Calculated properties

Within r²SCAN, rubidium hexafluorohafnate (Rb2HfF6) (space group No. 164) is found to have a per-axis rms displacement of Rb atoms from equilibrium at 298 K of 0.141 Å, a per-axis rms displacement of Hf atoms from equilibrium at 298 K of 0.110 Å and a per-axis rms displacement of F atoms from equilibrium at 298 K of 0.167 Å.

Na3Ca3AlP4 (space group No. 186) was studied in r²SCAN, where its per-axis rms displacement of Na atoms from equilibrium at 298 K equals 0.147 Å, its per-axis rms displacement of Ca atoms from equilibrium at 298 K equals 0.107 Å, its per-axis rms displacement of Al atoms from equilibrium at 298 K equals 0.089 Å and its per-axis rms displacement of P atoms from equilibrium at 298 K equals 0.099 Å.